| formula | case | functional | longest distance from Zn to its first shell of neighbours [Å] | strain normal to the (001) plane [%] |
|---|---|---|---|---|
| wurtzite-derived ZnSiN2 | biaxially strained by +1% in the (001) plane | DFT (r2SCAN) | 2.076 | -0.459 |